Formula  Space group  Theory  Result
Ga1 Ta1 V2  P4/mmm, no. 123  r2SCAN  largest sphere-integrated spin magnetic moment 1.59 μB
NaCmSe2  R-3m, no. 166  r2SCAN+rVV10  largest sphere-integrated spin magnetic moment 6.75 μB
MgMn6O12  Cc  r2SCAN+U  largest sphere-integrated spin magnetic moment 3.24 μB; splitting between spin-up and spin-down bands averaged over the top 1 eV of filled states 0.024 eV; average spin splitting in the lowest 1 eV of unoccupied states 0.014 eV
Ca1 F5 Pd1  C2/c, no. 15  r2SCAN  largest sphere-integrated spin magnetic moment 0.52 μB; splitting between spin-up and spin-down bands averaged over the top 1 eV of filled states 0.005 eV; average spin splitting in the lowest 1 eV of unoccupied states 0.004 eV; energy change from the most favourable altermagnetic order to the most favourable competing order -0.1 meV per magnetic atom
Ga5 Pt1 V6  Immm, no. 71  r2SCAN  largest sphere-integrated spin magnetic moment 1.63 μB
CaFeP2O7  P-1  r2SCAN+U  largest sphere-integrated spin magnetic moment 3.42 μB
Fe2 Ga1 Zr1  Pmma, no. 51  r2SCAN  largest sphere-integrated spin magnetic moment 2.51 μB; energy change from the most favourable altermagnetic order to the most favourable competing order -277 meV per magnetic atom
Fe2 Ga1 Nb1  P4/mmm, no. 123  r2SCAN  largest sphere-integrated spin magnetic moment 2.30 μB; energy change from the most favourable altermagnetic order to the most favourable competing order -109 meV per magnetic atom
Br6 Cl2 Na6 Ni1  Fm-3m, no. 225  r2SCAN+U+rVV10  largest sphere-integrated spin magnetic moment 1.66 μB
Fe1 Ir2 Ru1  P4/mmm, no. 123  r2SCAN  largest sphere-integrated spin magnetic moment 3.07 μB
Br6 Ga1 Pu1 Rb2  P21/c, no. 14  r2SCAN+U  largest sphere-integrated spin magnetic moment 4.81 μB; energy change from the most favourable altermagnetic order to the most favourable competing order -0.3 meV per magnetic atom
Cr1 S1 Se1  P-3m1, no. 164  r2SCAN+rVV10  largest sphere-integrated spin magnetic moment 1.90 μB
Fe1 Ni2 O24 P6 V3  P1, no. 1  r2SCAN+U  largest sphere-integrated spin magnetic moment 4.01 μB
O9 Sr3 Ti2 V1  C2/m, no. 12  r2SCAN+U  largest sphere-integrated spin magnetic moment 0.75 μB
Bi2 Mn1 O6 Pd1  R3, no. 146  r2SCAN+U  largest sphere-integrated spin magnetic moment 3.87 μB
azurite (Cu3(CO3)2(OH)2)  -  r2SCAN+U  largest sphere-integrated spin magnetic moment 0.72 μB; splitting between spin-up and spin-down bands averaged over the top 1 eV of filled states 0.028 eV; average spin splitting in the lowest 1 eV of unoccupied states 0.021 eV; energy change from the most favourable altermagnetic order to the most favourable competing order 0.0 meV per magnetic atom
Gd2 O7 Pb2  Fd-3m, no. 227  r2SCAN  largest sphere-integrated spin magnetic moment 6.87 μB; splitting between spin-up and spin-down bands averaged over the top 1 eV of filled states 0.038 eV; average spin splitting in the lowest 1 eV of unoccupied states 0.006 eV; energy change from the most favourable altermagnetic order to the most favourable competing order 0.0 meV per magnetic atom
Np2 Rb3 Te6 Y1  C2/m, no. 12  r2SCAN+rVV10  largest sphere-integrated spin magnetic moment 3.85 μB
NaLiCoO3  C2/c  r2SCAN+U  largest sphere-integrated spin magnetic moment 2.12 μB
Al2 Fe1 S4  I-42m, no. 121  r2SCAN  largest sphere-integrated spin magnetic moment 3.28 μB
Cl8 Co1 Na6  R-3m, no. 166  r2SCAN+U  largest sphere-integrated spin magnetic moment 2.70 μB
CrPdPt2  P4/mmm  r2SCAN  largest sphere-integrated spin magnetic moment 3.31 μB
Cr1 Se2 Sn1  P21/m, no. 11  r2SCAN+rVV10  largest sphere-integrated spin magnetic moment 2.75 μB